Zn₈Mg₃Y₃ (space group Immm)
functional: r²SCAN
small-sphere absorption in water over the 400–700 nm range: 20 μm²/μm³
small-sphere absorption in water over the 700–1350 nm range: 4.1 μm²/μm³

SrCaCu2Sb2 (space group P-3m1)
functional: r²SCAN
small-sphere absorption in water over the 400–700 nm range: 13 μm²/μm³
small-sphere absorption in water over the 700–1350 nm range: 0.41 μm²/μm³